Computed values

r²SCAN predicts that Li<sub>2</sub>IrIn in F-43m has a unit-cell volume (Z = 4) of 245.8 Å³. rev-vdW-DF2 gives Sb<sub>4</sub>As<sub>2</sub>S<sub>3</sub>Se<sub>6</sub> in P-1 a volume of the conventional unit cell (15 atoms) of 375.9 Å³. PBEsol gives SrCaCoMoO<sub>6</sub> in I-4 a volume of the conventional unit cell (20 atoms) of 231.6 Å³. r2SCAN+rVV10 gives LaPd2GeSb in P4/nmm a unit cell volume (Z = 2) of 209.9 Å³. PET-MAD-S 1.6 (machine-learned potential) predicts that Ag<sub>2</sub>ClF in P4/mmm has a cell volume of 72.88 Å³, a number of formula units Z of 1 and a volume per atom of 18.22 Å³. r²SCAN gives CaLa2S4 in I-42d a unit cell volume of 660.0 Å³ and a number of formula units Z of 4. PBEsol gives MnFeF<sub>6</sub> in R-3 (remark: not the ground state) a unit cell volume (hexagonal axes, 24 atoms) of 328.6 Å³ and a volume per atom of 13.69 Å³. r²SCAN predicts that RuPb<sub>2</sub> in I4/mcm has a cell volume of 261.7 Å³ and a number of formula units Z of 4. r²SCAN predicts that TiTa<sub>2</sub>Nb<sub>2</sub>Ru<sub>5</sub> in P4/mmm has a unit cell volume (10 atoms) of 155.7 Å³ and a volume per atom of 15.57 Å³. PET-MAD-S 1.6 (machine-learned potential) predicts that Ge2Sb2SeSTe3 in Cm has a unit cell volume (Z = 2) of 543.8 Å³. r2SCAN+rVV10 predicts that AlHI in P-1 has a unit cell volume of 148.7 Å³, a number of formula units Z of 2 and a volume per atom of 24.78 Å³. r²SCAN predicts that BeH(BH<sub>4</sub>) in I2<sub>1</sub>2<sub>1</sub>2<sub>1</sub> has a unit cell volume (Z = 4) of 242.5 Å³ and a volume per atom of 8.660 Å³. PBEsol gives HfNbCr<sub>4</sub> in F-43m a cell volume V of 333.6 Å³ and a number of formula units Z of 4. HSE06 predicts that PtThO in P4/nmm has a unit-cell volume of 108.4 Å³, a number of atoms in the cell of 6 and a volume per atom of 18.06 Å³. r2SCAN+D3 predicts that tungsten tetraboride in P6<sub>3</sub>/mmc has a unit cell volume (10 atoms) of 81.70 Å³. HISS predicts that La2CoRhSi6 in Amm2 has a unit-cell volume of 339.1 Å³ and a number of atoms in the cell of 20. r²SCAN predicts that Sr<sub>12</sub>RhAu<sub>6</sub> in R-3 has a volume of the conventional unit cell (hexagonal axes) of 2130 Å³ and a number of atoms in the cell of 57. PBEsol predicts that AlB2-type calcium disilicide has a unit-cell volume of 59.29 Å³ and a number of formula units Z of 1. PBEsol predicts that In<sub>2</sub>SnS in P1 has a cell volume (Z = 4) of 491.6 Å³. PET-OMat-S (machine-learned potential) predicts that CdHgS2 in P3m1 has a cell volume V of 106.4 Å³, a number of formula units Z of 1 and a volume per atom of 26.59 Å³. r2SCAN+rVV10 gives MgZnIn4O8 in F-43m a cell volume of 707.2 Å³ and a number of formula units Z of 4. PET-OMAD-S (machine-learned potential) predicts that PbHfO3 in P4mm has a cell volume (Z = 1) of 70.20 Å³. r2SCAN+rVV10 predicts that C4H14Br2N2 in P21/c has a unit cell volume (Z = 2) of 434.3 Å³. HSE06 gives Rb2LiAlF6 in Fm-3m a unit-cell volume of 540.0 Å³ and a number of atoms in the cell of 40.